Computed values

Pb2PdCl6 (space group P21/c), holes | HSE06 + spin-orbit coupling | maximum power factor divided by relaxation time at 300 K 6.8 ×10¹⁰ W/(m K² s) | maximum power factor divided by relaxation time at 600 K 11 ×10¹⁰ W/(m K² s) | maximum power factor divided by relaxation time at 900 K 12 ×10¹⁰ W/(m K² s)